Simulation summary

- AgSbTe [Pnma, No. 62]: PET-OMat-S (machine-learned potential) unit cell volume 407.8 Å³, number of formula units Z 4
- Ba<sub>2</sub>SrTaO<sub>5</sub>(OH) [P1, No. 1]: r2SCAN unit cell volume 167.4 Å³, number of atoms in the cell 11